Simulation summary

W₃BC [Cmcm, no. 63]
functional: r2SCAN meta-GGA
elastic constant (C11): 563 GPa
elastic constant (C12): 236 GPa
elastic constant (C13): 238 GPa
elastic constant (C22): 551 GPa
elastic constant (C23): 241 GPa
elastic constant (C33): 651 GPa